First-principles data

diffusion Monte Carlo on cohesion (with LDA's fixed nodes) run on NaAlP (C2/m) finished: E_coh (DMC) = 3.24 eV per atom
r²SCAN run on Pd8Au2B (Imm2) finished: volume = 15 A^3/atom
r2SCAN+rVV10 run on KScCl4 (Pbcn) finished: E_hull = 15 meV atom⁻¹, cohesive energy = 4.19 eV per atom, D_calc = 2.10 g cm⁻³
r²SCAN run on orthorhombic MgCd2S3 (Cmc21, #36) finished: E_form = -1.1 eV per atom
r²SCAN run on orthorhombic Y4GaSnN (Cmcm, #63) finished: volume = 24 A^3/atom
r2SCAN+rVV10 run on monoclinic C8H8Cd2N16 (P21/c, #14) finished: E_hull = 162 meV atom⁻¹, cohesive energy = 4.69 eV per atom, D_calc = 2.47 g cm⁻³
r²SCAN run on orthorhombic Hf3Ge2P (Immm, #71) (remark: metallic, and in good metals electrons carry most of the heat) finished: bulk-to-shear modulus ratio = 1.73, longitudinal sound velocity = 4.76 km/s, transverse speed of sound = 2.72 km/s, Debye velocity = 3.03 km/s, TD = 337 K, theoretical minimum κL = 0.79 W/m-K
HSE06+SOC run on tetragonal NbP (I41md, #109) finished: σa/τ (undoped, 300 K) = 32 ×10¹⁸ per Ω m s, σa/τ (undoped, 600 K) = 48 ×10¹⁸ per Ω m s, σa/τ (undoped, 900 K) = 67 ×10¹⁸ per Ω m s, undoped electrical conductivity over relaxation time along the c axis at 300 K = 7.7 ×10¹⁸ per Ω m s, undoped electrical conductivity over relaxation time along the c axis at 600 K = 14 ×10¹⁸ per Ω m s, undoped electrical conductivity over relaxation time along the c axis at 900 K = 21 ×10¹⁸ per Ω m s
r²SCAN run on tetragonal CaPd4Ge2 (P42/mnm, #136) finished: Bader partial charge averaged over Ca sites = 1.43 e, Bader partial charge averaged over Pd sites = -0.42 e, Bader partial charge averaged over Ge sites = 0.13 e
r²SCAN run on PbSb2O6-type SrSb2O6 (P-31m, #162), (10-11) facet, terminated by O over O and Sb, from the bulk band edges finished: surface ionisation energy = 7.9 eV
r2SCAN+U+rVV10 run on In3CrO6 (Ia-3) finished: volume = 12 A^3/atom
B1WC run on orthorhombic Ba3Ti2O7 (Fmm2, #42) finished: calculated Eg^dir = 3.656 eV